Calculated properties

With r2SCAN, we obtain for Sc4MgIr2Zn (space group R-3m) an electric field gradient Vzz at Mg of -0.25 ×10²¹ V/m², an electric field gradient asymmetry η at the magnesium nucleus of 0.00, a magnitude of e²qQ/h at the Mg site of 1.18 MHz, a position of the highest-frequency peak in the magnesium NQR spectrum of 0.355 MHz, an electric field gradient Vzz at Zn of 0.54 ×10²¹ V/m² and an electric field gradient asymmetry η at the zinc nucleus of 0.00. Calculations on Cu5FeSc6O13 (space group P-6m2) with r2SCAN+U yield a magnetization allowing for noncollinear spins of 0.00 T and a net magnetisation per magnetic atom with non-collinear spins allowed of 0.00 μB. With r2SCAN, we obtain for Ca4In2Ga (space group R-3m) a D(EF) of 0.62 per eV per atom. With r2SCAN, we obtain for ordered Cd0.5Mg0.5Se (space group P4/mmm) a lowest zone-centre optic mode frequency (negative when imaginary) of 57.90 cm^-1.